Calculated properties

[PBEsol+DMFT] palladium nickel phosphide (PdNiP) [P4/nmm], (100) facet, 7.1 Å thick film: largest lasting moment of a d shell in the paramagnet = 0.056 μB, largest instantaneous moment of a d shell = 1.002 μB, mass enhancement of the quasiparticles = 1.162